Computed values

formula	space group	case	functional	binding energy from the valence band top [eV]	binding energy shift [eV]	initial state part of the shift [eV]	screening part of the shift [eV]
beta-TeO$_{3}$	-	3d core orbital of tellurium, reference: NiTe2, in space group 164	DFT (r2SCAN)	575.16	2.54	0.85	1.69
inverse perovskite Ba$_{3}$GeO	Pnma, orthorhombic	3d core orbital of barium, reference: barium, in space group 229	DFT (r2SCAN)	780.01	-0.49	-1.07	0.58
La2Sn2O7	Fd-3m	O 1s core level, reference: IrO2, in space group 136	DFT (r2SCAN)	527.79	-2.21	-3.68	1.47
Zr$_{3}$SiO$_{8}$	I-42m, tetragonal	3d core orbital of zirconium, reference: zirconium, in space group 194	DFT (r2SCAN)	179.79	0.99	-1.12	2.11